r²SCAN run on Ca8B3N8 (C2/m) finished: ρλ along the worst axis = 443 ×10⁻¹⁶ Ω m², current spin polarisation P = -64 %
r²SCAN run on GdPd2Si (No. 62) finished: ρλ along the worst axis = 46.0 ×10⁻¹⁶ Ω m², current spin polarisation P = 2 %
r²SCAN run on CuMg2Sn (No. 11) finished: ρλ along the worst axis = 30.1 ×10⁻¹⁶ Ω m²
r²SCAN run on As4CoPdSr2 (No. 38) finished: ρλ along the worst axis = 100 ×10⁻¹⁶ Ω m²
r²SCAN run on BeGeZr (No. 194) finished: ρλ along the worst axis = 49.1 ×10⁻¹⁶ Ω m²
r²SCAN run on Al9Mn3Sr (No. 12) finished: ρλ along the worst axis = 29.3 ×10⁻¹⁶ Ω m²
r²SCAN+rVV10 run on AuBaSnTe3 (No. 11) finished: ρλ along the worst axis = 110 ×10⁻¹⁶ Ω m²
r²SCAN run on SiZr2 (No. 140) finished: ρλ along the worst axis = 28.7 ×10⁻¹⁶ Ω m²